Zn6AgZr2 (P6/mmm) by PBEsol -> min. optical phonon freq. at Γ (imag. as negative) 85.52 1/cm, phonon-limited in-plane resistivity ρab at 300 K 48.24 micro-ohm cm, c-axis electron-phonon resistivity at 300 K 15.92 micro-ohm cm, total EPC strength λ 0.466, electronic MFP λe (T = 300 K) 5.079 nm
PdNi3TiZrHfAs4 (Pm) by HSE06 with spin–orbit coupling -> σ/τ (no doping, third principal direction, T = 300 K) 8.7 ×10¹⁸ per Ω m s, σ/τ (no doping, third principal direction, T = 600 K) 11 ×10¹⁸ per Ω m s, σ/τ (no doping, third principal direction, T = 900 K) 13 ×10¹⁸ per Ω m s
FrNaHgSe2 (Cmme) by r2SCAN+rVV10 -> electron effective mass for density of states calculations 0.33 m_0, Nc at 300 K 4.8e+18 per cm³, energy separation to the next conduction band 0.59 eV, hole eff. mass 1.7 m_0, valence band DOS mass 4.7 m_0, valence-band effective DOS at 300 K 2.6e+20 per cm³
perovskite TaThN3 by r²SCAN -> bulk modulus B0 259 GPa
SrIrZnGa (R3m) by r²SCAN -> electron occupation of the 4p subshell per gallium atom 2.8, Ga 4p-band center vs. EF (occupied states) -3.10 eV
C14H30CoN2O16 (P-1) by r2SCAN+U+rVV10 -> electron occupation of the 2p subshell per nitrogen atom 3.7, occupied N 2p band center relative to the valence band maximum -7.44 eV, electron occupation of the 1s subshell per hydrogen atom 0.5, occupied H 1s band center relative to the valence band maximum -6.58 eV, electron occupation of the 3d subshell per cobalt atom 7.2, occupied Co 3d band center relative to the valence band maximum -1.97 eV
InAu8Cu2 (C2/m) by r²SCAN -> formation energy from the elements -0.06 eV per atom
GaCoHo(100) surface (Pnma), Ho termination above Co by r²SCAN -> average surface stress (fxx + fyy)/2 (positive in tension) 1.3 N/m
NbCs3Te2S2 (Fmm2) by r2SCAN+rVV10 -> valence-band separation Ev1 − Ev2 0.09 eV
Rb2CdSe2O6 (R-3m) by r²SCAN -> 1D u_rms(Rb) at 0 K 0.051 Å, 1D u_rms(Cd) at 0 K 0.040 Å, 1D u_rms(Se) at 0 K 0.041 Å, 1D u_rms(O) at 0 K 0.068 Å
MnGdKTe3 (Cmcm) by r2SCAN+rVV10 -> distance between the nearest manganese and tellurium atoms 2.69 Å, distance between the nearest gadolinium and tellurium atoms 3.11 Å, distance between the nearest potassium and tellurium atoms 3.53 Å
In4RhNiSc2 (Amm2) by r²SCAN -> average Bader charge of Sc 1.55 e, average Bader charge of Ni -0.97 e, average Bader charge of Rh -1.42 e, average Bader charge of In -0.18 e
Zr3Hf2N4 (P-3m1), +1.5% biaxial strain in the (0001) plane by SevenNet-l3i5 (machine-learned potential) -> volume 13.6 Å³ per atom
HfNb3C2N2 (Cm), neutral C vacancy (next to 2 Hf and 4 Nb), 32-atom cell, from the pure elements by r²SCAN -> defect formation energy 1.34 eV
GaNdGe2O7 (P21/c) by r²SCAN (remark: 4f levels left out) -> E_above_hull 0.0 meV/atom, crystallographic density Dx 5.71 g/cm3
C15 TaCo2 (Fd-3m) by PET-OMATPES (a learned potential that was trained on r2SCAN), at its own relaxed structure and not DFT's -> formation energy from the elements -0.09 eV per atom
Nb6RuPd (Pm-3), (221) surface by r²SCAN -> surface formation energy 2.66 J m⁻²
SnPdBa (Pnma) by r²SCAN -> magnetization M 0.00 μB per atom
GdCsS2 (R-3m), at 600 K by r2SCAN+rVV10 -> third- to second-order force ratio F3/F2 in percent at classical thermal displacements 29, percentage of the inverse lifetime of heat-carrying phonons due to four-phonon collisions 20, wave-like tunneling share of κL in percent 5
BiPdMg2 (P4/mmm) by r²SCAN -> plasma frequency 7.29 eV, Fermi velocity vF (rms) 11.1 ×10⁵ m/s, ρ·λ 11.1 ×10⁻¹⁶ Ω m², smallest intraband plasma frequency 6.75 eV, ħω_p (max) 7.55 eV, figure of merit ρλ along the optimal transport axis 10.7 ×10⁻¹⁶ Ω m²
AuRh4Nb5 (P4/mmm) by r²SCAN -> formation energy from the elements -0.39 eV per atom
Ga3ZnLa4 (I4/mmm), neutral Vac_Ga, site 4e at 0 0 0.25, Ga-rich by r²SCAN -> energy of formation with atoms fixed at their unrelaxed positions 1.51 eV
V2CrFeO8 (C2/m) by HSE06 -> calculated lowest direct bandgap 3.03 eV
Si2Se (Cmcm) by HSE06 -> calculated Eg 0.50 eV